Formula; Symmetry; Functional; Remark; Result
NiSi2; Fm-3m; RPBE; -; "unit-cell volume 165.1 Å³; number of atoms in the cell 12"
AlCuTi; No. 107; EAM (force field); doubtful: it relaxed to a cell whose proportions differ from the given one's by over 8%; volume of the unit cell (Z = 2) 93.38 Å³
BeSiN₂; No. 187; DFT (PBE); -; "unit cell volume (4 atoms) 38.68 Å³; volume per atom 9.670 Å³"
Sn₂ZrO₆; No. 14; r²SCAN+rVV10; -; conventional cell volume (Z = 8) 860.4 Å³
BiPS4; Ibca; PBE0; -; unit cell volume (96 atoms) 2412 Å³
RuIr₅; No. 123; DFT (PBEsol); -; "cell volume 83.58 Å³; number of atoms in the cell 6"
ZnAgAs; No. 216; r²SCAN+rVV10; -; cell volume (Z = 4) 222.4 Å³
LaBi; Fm-3m; DFT (PBE); -; "conventional cell volume 294.8 Å³; number of atoms in the cell 8"
Cd₂ZrSb; No. 119; HSE06 hybrid DFT; -; "volume of the unit cell 175.5 Å³; number of atoms in the cell 8; volume per atom 21.94 Å³"
CdAlLi₆Ca₈; No. 65; DFT (PBEsol); -; volume of the conventional unit cell (32 atoms) 919.6 Å³
AlNa₃F₇; No. 2; r2SCAN meta-GGA; -; unit cell volume (Z = 1) 129.2 Å³
Ti3Pd4; I4/mmm; PET-OMAD-S (machine-learned potential); -; unit cell volume (Z = 2) 212.0 Å³
Mo3W5; Cmmm; PET-OMat-S (machine-learned potential); -; "unit-cell volume (16 atoms) 256.4 Å³; volume per atom 16.03 Å³"
Ti₃HfO₈; No. 115; DFT (PBEsol); -; unit-cell volume (12 atoms) 143.6 Å³
Bi₂YTe; No. 63; rev-vdW-DF2; -; unit-cell volume (16 atoms) 503.8 Å³
BiNa₂Fr; No. 59; r²SCAN+rVV10; -; volume of the conventional unit cell (8 atoms) 327.0 Å³
Li₆Sb₂O₇; No. 1; r2SCAN meta-GGA; -; "volume of the conventional unit cell 154.2 Å³; number of atoms in the cell 15; volume per atom 10.28 Å³"
RhLuH₆; No. 166; DFT-LDA; -; "conventional cell volume (hexagonal axes) 176.8 Å³; number of atoms in the cell 24"
In₂CuSc; No. 63; r2SCAN meta-GGA; -; "unit cell volume 315.4 Å³; number of atoms in the cell 16"
B1 ZnO; -; rev-vdW-DF2; -; "unit cell volume (Z = 4) 79.91 Å³; volume per atom 9.989 Å³"
PtTe; No. 166; DFT (PBEsol); -; "unit cell volume (hexagonal axes, Z = 6) 269.8 Å³; volume per atom 22.48 Å³"
PbY₄Ge₇; No. 8; r2SCAN meta-GGA; -; "unit cell volume 540.7 Å³; number of formula units Z 2"
MnLiP; No. 129; HSE06+D3; -; unit cell volume (Z = 2) 95.94 Å³
Tl2TcI2Br4; C2/m; r²SCAN+rVV10; -; "unit cell volume 576.9 Å³; number of formula units Z 2"
V₅CrF₂₄; No. 2; r²SCAN+rVV10; -; cell volume V (Z = 1) 358.2 Å³
TaSe₂H; No. 8; r²SCAN+D3(BJ); -; "conventional cell volume 134.7 Å³; number of atoms in the cell 8; volume per atom 16.84 Å³"
Zr₂LaNaO₆; No. 225; DFT (PBEsol); -; "cell volume 552.7 Å³; number of formula units Z 4; volume per atom 13.82 Å³"
Zr6Cu16Al7; Fm-3m; r2SCAN meta-GGA; -; cell volume (Z = 4) 1668 Å³
NaBaSeF; No. 129; HSE06 hybrid DFT; -; volume of the unit cell (Z = 2) 194.7 Å³
Pb₄Ge₃Sn; No. 160; vdW-DF3-opt1; -; "conventional cell volume (hexagonal axes) 799.1 Å³; number of atoms in the cell 24; volume per atom 33.29 Å³"
Zr5Co2Pd13; P4/m; r2SCAN meta-GGA; -; "conventional cell volume 312.0 Å³; number of atoms in the cell 20"
PbSnS2; R-3m; r²SCAN+rVV10; -; "cell volume V (hexagonal axes) 302.4 Å³; number of formula units Z 3; volume per atom 25.20 Å³"